| Compound | Symmetry | Case | Functional | Remark | Result |
|---|---|---|---|---|---|
| PdNiGe | No. 189 | - | r2SCAN | - | magnetic moment 0.0 μB/atom |
| Pd2Y2Ca | No. 127 | - | r2SCAN | metallic, and in good metals electrons carry most of the heat | bulk/shear modulus ratio 4.28; compressional wave velocity 3.87 km/s; speed of sound (transverse waves) 1.63 km/s; mean sound speed 1.85 km/s; Debye temperature θD 190 K; minimum lattice thermal conductivity 0.47 W/(m K) |
| α-CoI2 | P-3m1 | (20-21) surface | r2SCAN+rVV10 | - | surface energy 0.5 J m-2 |
| Ba2Mg(BO3)2 | R-3m | Ba vacancy | HSE06 | further charges may be stable | (2-/-) charge transition level above the VBM 0.74 eV; (2-/-) charge transition level below the CBM 5.87 eV |